{"compound": "Sc5Co2Zn", "space_group": "I4/mcm", "method": "r2SCAN", "EFG V_zz (Co) [×10²¹ V/m²]": -4.06, "asymmetry parameter η of the Co EFG tensor": 0.26, "unsigned quadrupole coupling constant (QCC) of Co [MHz]": 41.2, "highest-frequency Co NQR line [MHz]": 8.78, "EFG V_zz (Zn) [×10²¹ V/m²]": 1.43, "asymmetry parameter η of the Zn EFG tensor": 0.34}
{"compound": "Zr3Cu2In3", "space_group": "P-62m, No. 189", "method": "r2SCAN", "EFG V_zz (Zr) [×10²¹ V/m²]": 6.76, "asymmetry parameter η of the Zr EFG tensor": 0.33, "unsigned quadrupole coupling constant (QCC) of Zr [MHz]": 28.8, "highest-frequency Zr NQR line [MHz]": 8.46, "EFG V_zz (Cu) [×10²¹ V/m²]": -2.62, "asymmetry parameter η of the Cu EFG tensor": 0.00}
{"compound": "MgRuGe", "space_group": "Pnma, No. 62", "method": "r2SCAN", "EFG V_zz (Mg) [×10²¹ V/m²]": -0.89, "asymmetry parameter η of the Mg EFG tensor": 0.37, "unsigned quadrupole coupling constant (QCC) of Mg [MHz]": 4.28, "highest-frequency Mg NQR line [MHz]": 1.25, "EFG V_zz (Ru) [×10²¹ V/m²]": -7.73, "asymmetry parameter η of the Ru EFG tensor": 0.25}
{"compound": "Ni3RhSe6", "space_group": "R3, No. 146", "method": "r2SCAN", "EFG V_zz (Rh) [×10²¹ V/m²]": 0.19, "asymmetry parameter η of the Rh EFG tensor": 0.00}